{"formula": "monoclinic Ba2CaB2SeS5", "sg": "Cm", "xc": "HSE06", "nearest-neighbor distance averaged over S atoms [Å]": 1.813, "nearest-neighbor distance averaged over Se atoms [Å]": 1.948}
{"formula": "orthorhombic CaSO2", "sg": "Aea2", "xc": "r2SCAN", "nearest-neighbor distance averaged over S atoms [Å]": 1.603}